Simulation summary

Formula; Space group; Method; Result
U-Co-Ga compound UCoGa5; P4/mmm; PBEsol+SOC; total magnetic moment 0.00 μB per formula unit
Ba2Sn3O8 (barium tin oxide); C2/m; PBE0; magnetic moment 0.00 μB/formula unit